Computed values

- monoclinic Zr$_2$NbMoC$_4$ [C2/m]: PBE unit cell volume (Z = 2) 188.9 Å³, volume per atom 11.81 Å³
- monoclinic AlSI [C2/m]: r2SCAN+D3(BJ) unit cell volume (12 atoms) 358.7 Å³
- monoclinic SnLaCuAsP [Cm]: PET-OMAD-S (machine-learned potential) unit cell volume 681.2 Å³, number of formula units Z 6, volume per atom 22.71 Å³
- Ag3FeV2O8 [C2/c]: r2SCAN+U unit cell volume 718.5 Å³, number of atoms in the cell 56